| crystal | space group | system | experiment | theory | result |
|---|---|---|---|---|---|
| AgMoO2(PO4) | P21/c | oxygen-site nitrogen, site 4e at 0.04 0.16 0.76 | - | r2SCAN with HSE06 band edges | number of unpaired electrons per defect of charge 0 1; number of unpaired electrons per defect of charge -1 0.00 |
| Ca2Fe(BO3)2 | P-1 | - | - | r2SCAN+U | B/G ratio 2.99; v_l 6.77 km s⁻¹; transverse sound velocity 3.26 km s⁻¹; Debye sound velocity v_D 3.66 km s⁻¹; T_Debye 496 K; minimum phonon thermal conductivity 1.5 W/m-K |
| ordered Cs0.125Rb0.875Au | R-3m | - | - | r2SCAN | cell volume per atom 43 Å^3/atom |
| BaO(100)/LiF(100) interface | - | - | - | r2SCAN+rVV10 with HSE06 band edges | valence band offset of BaO with respect to LiF 4.08 eV; conduction band offset of BaO with respect to LiF -4.54 eV |
| Nb5Ni | Cmmm | - | - | r2SCAN | zz component of the Ni electric-field-gradient tensor in its principal axis system -2.17 ×10²¹ V/m²; Ni quadrupolar asymmetry parameter η_Q 0.18; magnitude of the Ni quadrupole coupling constant 8.52 MHz; Ni NQR frequency ν_NQR (highest line) 4.28 MHz |
| TiNb2Pt4Al | R-3m | - | - | r2SCAN | cell volume per atom 16 Å^3/atom |
| Li2Ba4Cd3As6 | Cmcm | - | - | r2SCAN+rVV10 | E(VB) − E(VB−1) 0.00 eV |
| Sr3Ta2O8 | C2/c | at 600 K | - | r2SCAN | frequency below which phonons contribute 50% of κ_L 43 cm⁻¹; frequency below which phonons contribute 90% of κ_L 143 cm⁻¹ |
| Na2O2 | P-62m | - | formation enthalpy -510.9 kJ/mol (298 K) | PET-OMATPES (a learned potential that was trained on r2SCAN), at its own relaxed structure and not DFT's | E_form -1.2 eV atom⁻¹ |
| InSb | - | +2.4% uniaxial strain along [001] | unstrained InSb (zincblende, F-43m): band gap 0.18 eV (298 K) | PBE0 | calculated E_g (direct) 0.790 eV |
| CsLiPaS3 | Cmcm | - | - | r2SCAN+rVV10 | convex hull distance ΔE_hull 0.0 meV per atom; cohesive energy per atom 4.89 eV atom⁻¹; density ρ 4.73 g/cc; formation energy with SOC -1.802 eV atom⁻¹ |
| Cs4AgAuI2 | P2/m | - | - | r2SCAN+rVV10 | mean Cs Bader volume 42.7 Å³; mean Ag Bader volume 55.9 Å³; mean Au Bader volume 54.2 Å³; mean I Bader volume 63.5 Å³ |